Sr2CaRhS6 (P2_1/c) by r2SCAN => average Rh-site bond length (6 nearest neighbors) 2.431 Å